Computed values

With GGA-PBEsol, we obtain for SrLaI5 (space group C2/c) a volume of the unit cell of 1045 Å³, a number of formula units Z of 4 and a volume per atom of 37.32 Å³.

With r²SCAN, we obtain for monoclinic Ni$_{2}$TaPO$_{7}$ (space group No. 8) (remark: not the ground state) a volume of the unit cell of 259.7 Å³ and a number of atoms in the cell of 22.